crystal; symmetry; method; result; lab value
RbLiMo3O10; Pmma; r2SCAN meta-GGA; "calculated density 4.16 g/cm^3; cohesive energy per atom 5.35 eV atom⁻¹"; -
LaPt; Cmcm, No. 63; r2SCAN meta-GGA; "calculated density 10.96 g/cm^3; cohesive energy per atom 6.08 eV atom⁻¹; density of states at the Fermi level 0.74 per eV per atom"; -
Nb2VCoP2; Pmc21, No. 26; r2SCAN meta-GGA; "calculated density 7.44 g/cm^3; formation energy with respect to competing phases 55 meV atom⁻¹; cohesive energy per atom 5.72 eV atom⁻¹; density of states at the Fermi level 0.54 per eV per atom"; -
CrB-type ScSi; -; r2SCAN meta-GGA; "calculated density 3.35 g/cm^3; formation energy with respect to competing phases -78 meV atom⁻¹; cohesive energy per atom 5.22 eV atom⁻¹; density of states at the Fermi level 0.49 per eV per atom"; density 3.36 g/cm³ (CrB type)